Calculated properties

DFT-r2SCAN predicts that Re3Cu4CaSr8O24 in Pm-3m has a spontaneous magnetization of 0.023 T. DFT-r2SCAN gives the copper ruthenium vanadium oxide Cu7RuV8O32 in C2/m a mass density of 4.77 g cm⁻³, a ΔE vs. competing phases of 97 meV per atom, a cohesive energy E_c of 5.05 eV atom⁻¹ and a N(E_F) of 0.10 per eV per atom. DFT-r2SCAN predicts that Ga4Si2As2TeSe3 in P3m1 has a r2SCAN high-frequency relative permittivity of 8.53. DFT-HSE06 gives Pt5GeP in P4/mmm an average volume per atom of 15.1 Å³/atom.